trigonal Y2CN2O2 (space group P-3m1); DFT (PBEsol); lowest optical phonon at the zone centre (negative if imaginary) 120.5 cm⁻¹; mean electronic relative permittivity 4.121; long-wavelength refractive index (mean over directions) 2.030; birefringence (extraordinary less ordinary index) 0.313
hexagonal CaCuBi (space group P63mc); DFT (PBEsol); density of states within about 0.4 eV of the Fermi level 0.111 states/eV per atom